DFT results

Compound  Space group  System  Functional  Remark  Result
monoclinic C6H12CaMnO12  C2/c, #15  -  HSE06  -  calculated layer band gap 4.87 eV
sibirskite (CaBO2(OH))  -  for T = 600 K  r2SCAN  -  median free path (heat carriers) 9.5 nm; median speed (heat carriers) 3.4 km/s; median lifetime (heat carriers) 2.4 ps
Na3GdCl6  R3  -  r2SCAN+rVV10  -  magnetisation 0.32 T
NbCo2Si  Fm-3m  -  r2SCAN  doubtful: two programs disagree under PBEsol  refractive index at 589 nm 5.122